Simulation summary

Formula & Space group & Theory & Remark & Result \\
\hline
monoclinic Rh$_2$KO$_4$ & No. 6 & r2SCAN & - & cell volume V 100.6 Å³; number of formula units Z 1; volume per atom 14.37 Å³ \\
Nb3Ru & P4/mmm & mBEEF & - & volume of the conventional unit cell (4 atoms) 65.93 Å³ \\
tetragonal Ni$_4$Ir & No. 87 & PBEsol & - & volume of the conventional unit cell (Z = 2) 111.3 Å³ \\
monoclinic Th$_2$BO$_8$P & No. 14 & r2SCAN & - & cell volume V (48 atoms) 544.8 Å³; volume per atom 11.35 Å³ \\
Ba3LaIn4 & P4/mmm & HSE06 & - & unit cell volume (Z = 1) 294.2 Å³ \\
monoclinic Cu$_3$K$_2$RbCl$_6$ & No. 12 & optB88-vdW & - & conventional cell volume 874.1 Å³; number of atoms in the cell 24 \\
Nb3Co8Al & C2/m & MACE-MPA-0 (machine-learned potential) & - & volume of the conventional unit cell (24 atoms) 298.7 Å³ \\
tetragonal CdK$_2$SiTe$_4$ & No. 121 & PBEsol & - & unit-cell volume (16 atoms) 510.4 Å³ \\
tetragonal Pb$_2$InZnBa & No. 107 & r2SCAN & - & unit cell volume (Z = 2) 301.3 Å³ \\
TaMoRe2 & P2/m & PET-MAD-S 1.6 (machine-learned potential) & - & unit-cell volume 62.59 Å³; number of atoms in the cell 4 \\
tetragonal GaCu$_2$BSe$_4$ & No. 82 & Hartree-Fock & doubtful: it relaxed to a cell whose proportions differ from the given one's by over 8% & unit cell volume (Z = 2) 350.9 Å³; volume per atom 21.93 Å³ \\
rhombohedral Pb$_4$Se$_3$Te & No. 166 & PBEsol & - & unit cell volume (hexagonal axes) 710.1 Å³; number of formula units Z 3 \\
BiTe & P-3m1 & vdW-DF-cx & - & volume of the unit cell (12 atoms) 406.8 Å³ \\
monoclinic LiSbBr$_4$ & No. 10 & r²SCAN+rVV10 & - & volume of the unit cell (Z = 1) 173.5 Å³ \\
orthorhombic BeHf & No. 63 & r2SCAN & - & unit cell volume 124.3 Å³; number of formula units Z 4 \\
rhombohedral Hg$_3$Be$_2$SSe$_4$ & No. 160 & r2SCAN & - & unit cell volume (hexagonal axes) 708.5 Å³; number of formula units Z 3 \\